MgHg2S2Se (C2); rev-vdW-DF2; unit cell volume (12 atoms): 282.6 Å³; volume per atom: 23.55 Å³
Pb3O4 (Pbam); DFT-HSE06; unit cell volume: 244.3 Å³; number of formula units Z: 2; volume per atom: 17.45 Å³
PtMg3 (Pm-3m); PET-OMat-S (machine-learned potential); unit cell volume: 71.93 Å³; number of atoms in the cell: 4
ZnSnO2 (P4mm); MACE-MPA-0+D3(BJ) (machine-learned potential); unit cell volume (Z = 1): 66.01 Å³
NbPtNi2Al4 (R3m); DFT-PBEsol; unit cell volume (hexagonal axes): 328.8 Å³; number of atoms in the cell: 24
GaP (R-3m); r2SCAN+D3(BJ); unit cell volume (hexagonal axes): 244.3 Å³; number of formula units Z: 6
Ba2LaCu2NbO8 (I4/mcm); r2SCAN+U; unit cell volume (56 atoms): 761.0 Å³
MnCoPdNi (Pmm2); AM05; unit cell volume (4 atoms): 48.37 Å³
Sr2Mg2Pd6Pt3Al6 (R-3m); DFT-PBE; unit cell volume (hexagonal axes): 1007 Å³; number of formula units Z: 3
TaNbAuZn (Cmm2); DFT-r2SCAN; unit cell volume (8 atoms): 134.3 Å³
Ca2BiSb (R3m); DFT-PBEsol; unit cell volume (hexagonal axes, Z = 3): 393.4 Å³
Cs2RbI3 (I4/mmm); DFT-PBEsol; unit cell volume: 643.6 Å³; number of atoms in the cell: 12
CoNb2O6 (Pbcn); r2SCAN0; unit cell volume (36 atoms): 403.2 Å³; volume per atom: 11.20 Å³
HgNb2S4 (R-3m); r2SCAN+rVV10; unit cell volume (hexagonal axes): 434.5 Å³; number of atoms in the cell: 21
Si6C5Ge (P3m1); DFT (LDA); unit cell volume: 141.8 Å³; number of atoms in the cell: 12
Na4AgCl5 (R-3m); r2SCAN+D3(BJ)-ATM; unit cell volume (hexagonal axes, Z = 3): 644.4 Å³
zinc-blende InP (F-43m); r2SCAN+rVV10; unit cell volume (8 atoms): 203.9 Å³
Zr4CN3 (R-3m); OFR2; unit cell volume (hexagonal axes): 293.3 Å³; number of atoms in the cell: 24
CuGe2As3 (Cc); SOGGA; unit cell volume (Z = 4): 518.0 Å³; volume per atom: 21.59 Å³
ZnCd3Cl6Br2 (P3m1); PBE+D3(BJ); unit cell volume (12 atoms): 301.0 Å³; volume per atom: 25.09 Å³
TlGaPAs (R3m); DFT-PBEsol; unit cell volume (hexagonal axes, 12 atoms): 298.0 Å³
BaPtAu2Ga4 (P4/mmm); DFT-PBEsol; unit cell volume: 163.4 Å³; number of atoms in the cell: 8; volume per atom: 20.42 Å³
Mg4PdAg2 (R-3m); DFT-PBEsol; unit cell volume (hexagonal axes, Z = 3): 394.9 Å³
Rb2Sc2Bi2Te (I4/mmm); optB88-vdW; unit cell volume (Z = 2): 538.7 Å³; volume per atom: 38.48 Å³
Sr5Bi2O2 (P4/mmm); DFT (LDA); unit cell volume (Z = 1): 243.2 Å³
Ba3PdPt2Mn3Ga3 (Cm); DFT-PBEsol; unit cell volume (Z = 2): 566.5 Å³
PdAu3Sn6 (P3m1); DFT-PBEsol; unit cell volume: 231.4 Å³; number of atoms in the cell: 10; volume per atom: 23.14 Å³
IrSi2 (P-62m); DFT-HSE06; unit cell volume (Z = 3): 122.1 Å³; volume per atom: 13.57 Å³
TiNiSb (F-43m); DFT-PBEsol; unit cell volume (12 atoms): 202.4 Å³; volume per atom: 16.87 Å³
ZrPdSb (F-43m); DFT-r2SCAN; unit cell volume (12 atoms): 260.2 Å³; volume per atom: 21.68 Å³
CrHfF6 (I4/mmm); DFT-r2SCAN; unit cell volume: 275.8 Å³; number of formula units Z: 2
BaBrI (P-62m); AM05; unit cell volume (9 atoms): 331.3 Å³